{"compound": "Br2 O2 Sr2 Zn1", "space_group": "C2/m", "method": "r²SCAN", "unit cell volume (14 atoms) [Å³]": 307.6}
{"compound": "In3GaSb4", "space_group": "R3m", "method": "PBEsol", "unit cell volume (hexagonal axes) [Å³]": 795.6, "number of formula units Z": 3}
{"compound": "Ga1 Se3 Y1", "space_group": "Cmc21", "method": "rev-vdW-DF2", "unit cell volume (Z = 4) [Å³]": 550.4, "volume per atom [Å³]": 27.52}
{"compound": "cubic lanthanum aluminate", "space_group": "Pm-3m", "method": "PBEsol", "unit cell volume (Z = 1) [Å³]": 53.76}
{"compound": "Ti1 Zn2", "space_group": "P63/mmc", "method": "PET-OMat-S (machine-learned potential)", "unit cell volume [Å³]": 182.4, "number of atoms in the cell": 12}
{"compound": "alpha-ferric oxide", "method": "revPBE+D3", "unit cell volume (hexagonal axes, 30 atoms) [Å³]": 299.4, "volume per atom [Å³]": 9.980}
{"compound": "HfGe2 (hafnium digermanide)", "space_group": "Fddd", "method": "PBEsol", "unit cell volume [Å³]": 413.3, "number of atoms in the cell": 24}
{"compound": "TiO2 (titanium dioxide)", "space_group": "Pmmn", "method": "PBEsol", "unit cell volume (Z = 2) [Å³]": 69.01, "volume per atom [Å³]": 11.50}